DFT results

* Zn5S3Se2 [Cm]: MACE-MPA-0 (machine-learned potential) unit cell volume 432.8 Å³, number of formula units Z 2
* Cs2MgCl4 [I4/mmm]: HSE06 hybrid DFT unit cell volume 446.7 Å³, number of formula units Z 2
* ScCu2Zn [Fm-3m]: HSE06 hybrid DFT unit cell volume 239.2 Å³, number of atoms in the cell 16, volume per atom 14.95 Å³
* SrSn2Se5 [Pna21]: r2SCAN meta-GGA unit cell volume 925.4 Å³, number of atoms in the cell 32
* Ni6Ga2Al [C2/m]: DFT (PBEsol) unit cell volume (18 atoms) 204.7 Å³
* In4AlP5 [Imm2]: GFN1-xTB (tight binding) unit cell volume 506.3 Å³, number of atoms in the cell 20, volume per atom 25.32 Å³
* Hf2CTa [Imm2]: WC unit cell volume (8 atoms) 129.8 Å³, volume per atom 16.22 Å³
* GaAl4As4Sb [I-4m2]: PET-OMat-S (machine-learned potential) unit cell volume 497.3 Å³, number of formula units Z 2
* Ti4CuGa5 [P4/m]: r2SCAN meta-GGA unit cell volume 150.7 Å³, number of formula units Z 1, volume per atom 15.07 Å³
* RuNi [R-3m]: revTPSS unit cell volume (hexagonal axes) 72.03 Å³, number of formula units Z 3, volume per atom 12.01 Å³
* Ag6(AsF6)F6 [R-3]: r2SCAN meta-GGA unit cell volume (hexagonal axes) 884.6 Å³, number of atoms in the cell 57, volume per atom 15.52 Å³
* Ag3Sn2Si3P6 [I-43m]: r2SCAN+rVV10 unit cell volume (Z = 4) 1113 Å³
* CaYPdH5 [I4mm]: r2SCAN meta-GGA unit cell volume (16 atoms) 172.0 Å³
* La2RuI2 [R3m]: optB86b-vdW unit cell volume (hexagonal axes, Z = 3) 504.1 Å³
* Ti2MnFe [Fm-3m]: DFT-LDA (remark: doubtful) unit cell volume 193.8 Å³, number of atoms in the cell 16, volume per atom 12.12 Å³
* NbWCN [Pm]: DFT (PBEsol) unit cell volume 101.1 Å³, number of atoms in the cell 8, volume per atom 12.63 Å³